DFT results

MgPd8Sb2 (Immm) by r²SCAN (remark: +1.44 eV on another face) -> r²SCAN ΔE_ads(O) 0.80 eV